Computed values

antifluorite magnesium germanide [Fm-3m, no. 225] was studied in HSE, where its θ_Debye equals 461 K. Experiment gives it a Debye temperature of 492 K (single crystal, from elastic constants).